Simulation summary

TaTi2SiC4 (space group P3m1), -4.5% biaxial strain in the (10-10) plane by HISS => average volume per atom 11.8 Å³ per atom
wurtzite ZnO (space group P63mc), N on O's site next to interstitial Li by HSE06 hybrid DFT => magnetic moment (q = +1) 1 μB, magnetic moment (q = 0) 0 μB
fluorite-type PtIn2, -2.4% biaxial strain in the (111) plane by r2SCAN meta-GGA => lowest Γ-point phonon frequency excluding acoustic modes (imaginary reported as negative) 134.6 cm-1
trigonal V2Cr2GaAl (space group P3m1), double counting: fixed, bands: r2scan, kelvin: 600 by r2SCAN+DMFT at 600 K with a fixed double counting => spectral weight on magnetic ions normalised to the total at the poorer edge of the DMFT energy gap, assigned 0 if there is no gap or a broad band sets it 0.00 %
cubic Ga4BiAs3(1 0 0) slab (space group P-43m), half a plane of BiAs termination above 2 Ga by r2SCAN+rVV10 => outward displacement of the outermost Bi atoms relative to the slab centre 0.26 Å, outward displacement of the outermost As atoms relative to the slab centre -0.08 Å
monoclinic Cs4AgBr2Cl (space group P2/m) by r2SCAN+rVV10 => first-neighbor distance r(Cs–Cl) 3.53 Å, first-neighbor distance r(Cs–Br) 3.56 Å, first-neighbor distance r(Cs–Ag) 3.63 Å
Cu3Au-type SnNi3 by MS-PBEl => DOS near EF (about ±0.4 eV) 0.733 states/eV per atom
trigonal Ni2SbTe (space group P-3m1) by r2SCAN+rVV10 => imaginary part of the interband dielectric function at 0.5 eV 50, imaginary part of the interband dielectric function at 0.75 eV 42, imaginary part of the interband dielectric function at 1 eV 41, imaginary part of the interband dielectric function at 1.25 eV 41, imaginary part of the interband dielectric function at 1.5 eV 28, imaginary part of the interband dielectric function at 2 eV 13
SiC, Zn migration by the interstitial mechanism, 3C, charge +2 by RPA+ on HSE06's orbitals (remark: this method missed its lab check) => 3D migration barrier 1.91 eV
monoclinic Tl3Bi2SbTe6 (space group C2/m), 121Sb Mössbauer resonance by r2SCAN+rVV10 => δIS (Sb, rel. to InSb) -6.77 mm/s
Bi2O2BrCl (space group P4mm) by HSE06 hybrid DFT => calculated single-layer band gap 3.52 eV
rhombohedral Sc2PTe (space group R3m) by r2SCAN meta-GGA => VLT (10 nm film) 35 %, bandwidth of hyperbolic dispersion 0.46 eV, mean interband ε″ (800–2500 nm) 3.9
Sc2ZrCu (space group P4/mmm) by r2SCAN meta-GGA (remark: metallic, and in good metals electrons carry most of the heat) => bulk modulus divided by modulus of rigidity 1.99, vl 5.18 km s⁻¹, sound velocity vT (shear mode) 2.84 km s⁻¹, mean sound speed 3.16 km s⁻¹, θD 345 K, κph,min 0.81 W/(m·K)
MgFeAlCr3O8 (space group P1) by r2SCAN+U => EFG tensor eigenvalue Vzz for Mg 0.33 ×10²¹ V/m², η of the EFG at Mg 0.70, abs(CQ) for Mg 1.61 MHz, highest-frequency Mg NQR line 0.448 MHz, EFG tensor eigenvalue Vzz for Fe 19.6 ×10²¹ V/m², η of the EFG at Fe 0.09
orthorhombic SnGe3O8 (space group Immm), Sb_Ge, site 4f at 0.25 0.5 0 by HSE06 hybrid DFT (remark: further charges may be stable) => E(0/+1) - E_VBM 3.28 eV, E_CBM - E(0/+1) 0.02 eV
Zn3MoO4 (space group P-4m2) by r2SCAN+U => maximum on-site magnetic moment 2.03 μB, saturation magnetic polarisation Js 0.00 T, ferromagnetic stabilization energy relative to the lowest competing magnetic order -423 meV per magnetic atom